Computed values

formula	symmetry	system	functional	remark	surface energy [J/m2]
Heusler Ni₂NbSn(110) surface	-	terminated by Ni₂NbSn over Ni₂NbSn	r2SCAN meta-GGA	-	1.45
Sr₂La₂O₅(132̄) surface	C2/c	-	r2SCAN meta-GGA	-	0.80
MgCd2O3	Cc	(010) surface, 10.4 Å film	PET-OMAD-S (machine-learned potential)	-	1.08
Ag₂HgTeBr₂(310) surface	Cmc2₁	-	r2SCAN+rVV10	perhaps lowered by a distortion	0.25
Fe₂Ge(101) surface	Pbcm	-	r2SCAN meta-GGA	perhaps lowered by a distortion	1.20
NbW₂Mo₈(001) surface	C2/m	-	r2SCAN meta-GGA	-	3.25
Ca4Ti3O10	Pbca	(010) surface	r2SCAN meta-GGA	-	1.06
CuNiMnO4	P4322	(001) surface	r2SCAN+U	may be polar	1.21
GaAlAs2	Imm2	(100) surface, 5.6 Å film	PET-OMAD-S (machine-learned potential)	-	0.48
In₈IrO₈(110) surface	Fm3̄m	terminated by 2 In over 2 O	r2SCAN meta-GGA	-	0.80
Tm₃CdN(210) surface	Pm3̄m	-	r2SCAN meta-GGA	-	1.54
CaNi₂P₄(010) surface	Fddd	9.2 Å thick layer	HSE06 hybrid DFT	doubtful: it includes the strain energy of another functional's geometry	0.97